Computed values

formula; case; theory; remark; transition level above valence band (+2/0) [eV]; transition level below conduction band (+2/0) [eV]
post-perovskite MgGeO3; Ge_Mg center; hybrid DFT (HSE06); further charges may be stable; 2.86; 1.87